First-principles data

PBEsol+D3(BJ) predicts that tetragonal Hg<sub>2</sub>SeTe (#115) has an energy of mixing from HgTe and HgSe in the F-43m structure of 10.18 meV/atom.